Simulation summary

We ran HSE06 on an In-on-Cd antisite in tetragonal InCd<sub>2</sub>AgS<sub>4</sub> in I-42m, no. 121 and found that its transition level above valence band (+1/0) is 1.74 eV and its transition level below conduction band (+1/0) is 0.03 eV.
When Sc3Mg2Tc in P-3m1 is calculated with revTPSS, the density is 3.90 g/cm³ and the states at Fermi level is 0.85 per eV per atom.
We ran r2SCAN on tetragonal Al<sub>2</sub>Au<sub>2</sub>Sm in P4/nmm, no. 129 and found that its plasma frequency is 5.37 eV, its rms Fermi velocity is 7.11 ×10⁵ m/s, its resistivity times mean free path is 12.8 ×10⁻¹⁶ Ω m², its lowest plasma frequency is 4.40 eV, its highest plasma frequency is 5.80 eV and its resistivity times mean free path along best axis is 11.0 ×10⁻¹⁶ Ω m².
When cubic CuMoFr<sub>2</sub>I<sub>6</sub> in Fm-3m, no. 225 (at 0.5 GPa) is calculated with PBEsol (remark: not the ground state), the lowest optical phonon at the zone centre (negative if imaginary) is 16.36 cm⁻¹.
We ran r2SCAN+rVV10 on monoclinic PtY<sub>4</sub>Te<sub>2</sub>S in P2/m, no. 10 and found that its elastic constant (C44) is 48.8 GPa, its elastic constant (C55) is 44.5 GPa, its elastic constant (C66) is 38.2 GPa, its elastic constant (C15) is -14.9 GPa, its elastic constant (C25) is 19.9 GPa and its elastic constant (C35) is -0.6 GPa.
We ran r2SCAN on tetragonal ZnMg<sub>3</sub>Ba<sub>4</sub> in P4/mmm, no. 123 and found that its elastic constant (C11) is 27.7 GPa, its elastic constant (C12) is 11.5 GPa, its elastic constant (C13) is 14.0 GPa, its elastic constant (C33) is 26.1 GPa, its elastic constant (C44) is 17.7 GPa and its elastic constant (C66) is 16.8 GPa.
We ran HSE06+D3 on alpha-As2Te3 in C2/m and found that its elastic constant C33 is 61.2 GPa, its elastic constant C44 is 56.6 GPa and its elastic constant C66 is 24.4 GPa.
When tetragonal In<sub>2</sub>CdSe<sub>4</sub> in I-42m, no. 121 is calculated with r2SCAN+rVV10, the energy of formation is -0.71 eV/atom.
We ran r2SCAN on a neutral N vacancy (next to 6 Zr) in CaZr3N4 in P63/mmc (48-atom cell) and found that its mean outward shift of the defect site's first shell of neighbours is 0.086 Å and its largest shift of a host atom is 0.105 Å.
When Sn on Hf's site next to W on Hf's site in monoclinic HfO2 in P21/c is calculated with r2SCAN, the transition level above valence band (+2/+1) is 2.34 eV, the transition level above valence band (+1/0) is 2.85 eV, the transition level above valence band (0/-2) is 3.76 eV and the transition level above valence band (-2/-3) is 4.68 eV.
We ran r2SCAN on orthorhombic Al<sub>3</sub>AuZr<sub>3</sub> in Cmcm, no. 63 and found that its permittivity at 633 nm (ε1) is 0.02 and its permittivity at 633 nm (ε2) is 15.
When tetragonal Ga<sub>2</sub>Ni<sub>2</sub>Sr in P4/nmm, no. 129 is calculated with r2SCAN, the bulk modulus is 86 GPa.